First-principles data

Al5BN5P in Cm, no. 8 was studied in PET-MAD-S 1.6 (machine-learned potential), where its cell volume V (24 atoms) equals 260.4 Å³ and its volume per atom equals 10.85 Å³.
Within PBEsol, PtPdGe4 in P4/mmm is found to have a cell volume V (Z = 1) of 107.8 Å³.
NbPCl in R3m, no. 160 was studied in PBE+D3(BJ), where its cell volume V (hexagonal axes) equals 183.6 Å³ and its number of atoms in the cell equals 9.
Within r2SCAN, Hg2Li6S5 in Fmm2, no. 42 is found to have a cell volume V (Z = 4) of 1107 Å³.
CuAg in P6/mmm was studied in PET-OMat-S (machine-learned potential), where its cell volume V equals 102.3 Å³ and its number of atoms in the cell equals 6.
Within r2SCAN+rVV10, Ni2MgTb2 in P4/mbm, no. 127 is found to have a cell volume V (10 atoms) of 197.8 Å³ and a volume per atom of 19.78 Å³.
PtBrCl in Pmn21, no. 31 was studied in r2SCAN+rVV10, where its cell volume V (6 atoms) equals 146.3 Å³ and its volume per atom equals 24.39 Å³.
ZnAuRhTa in I-4m2, no. 119 was studied in PBEsol, where its cell volume V equals 121.0 Å³ and its number of formula units Z equals 2.
AlRu5 in P-6m2, no. 187 was studied in r2SCAN+rVV10, where its cell volume V equals 80.77 Å³ and its number of atoms in the cell equals 6.
ZnCu2Sc2 in P4/mbm, no. 127 was studied in r2SCAN, where its cell volume V (Z = 2) equals 167.9 Å³.
B7NSb6 in R3, no. 146 was studied in PET-OMat-S+D3(BJ) (machine-learned potential), where its cell volume V (hexagonal axes, Z = 3) equals 654.3 Å³.
Within SevenNet-0 (machine-learned potential), WZrN2 in P-6m2, no. 187 is found to have a cell volume V of 43.57 Å³ and a number of formula units Z of 1.
Within PBEsol, Co3Se2 in Cmcm is found to have a cell volume V of 254.1 Å³ and a number of formula units Z of 4.
Within PBEsol, full-Heusler Co2FeGe is found to have a cell volume V (Z = 4) of 180.4 Å³.
LaAg4Au in F-43m was studied in r2SCAN, where its cell volume V (24 atoms) equals 485.0 Å³ and its volume per atom equals 20.21 Å³.
Rb2Sb2STe2Se in P1, no. 1 was studied in PET-OMAD-S (machine-learned potential), where its cell volume V equals 297.4 Å³ and its number of formula units Z equals 1.
YGa2B2N5 in R3m, no. 160 was studied in TM, where its cell volume V (hexagonal axes) equals 308.1 Å³ and its number of atoms in the cell equals 30.
Within PBE, L12 FePt3 (remark: not the ground state) is found to have a cell volume V of 59.96 Å³ and a number of atoms in the cell of 4.
TaCsF6 in R-3m, no. 166 was studied in PET-MAD-S 1.6 (machine-learned potential), where its cell volume V (hexagonal axes) equals 453.6 Å³ and its number of atoms in the cell equals 24.
Within MACE-MPA-0 (machine-learned potential), RbTlTeSe4 in Cm is found to have a cell volume V of 461.3 Å³ and a number of atoms in the cell of 14.
TiHfPb2O6 in P4mm, no. 99 was studied in PET-OMat-S (machine-learned potential), where its cell volume V equals 139.0 Å³ and its number of formula units Z equals 1.
Tl2TeBr6 in P4/mnc was studied in r2SCANh, where its cell volume V (18 atoms) equals 610.2 Å³.
Within r2SCAN+rVV10+SOC, In4GeSb2Te in I-42m, no. 121 is found to have a cell volume V of 535.4 Å³ and a number of formula units Z of 2.
Within optB88-vdW, La3Cd2Sn4 in C2/m is found to have a cell volume V (18 atoms) of 535.1 Å³.